Formula & Space group & Functional & Number of electrons in occupied 2p states per O atom & VBM-referenced center of mass of the occupied O 2p partial DOS [eV] \\
\hline
Sr6YMn(BO3)6 & P-1 & r²SCAN+U & 5.1 & -3.23 \\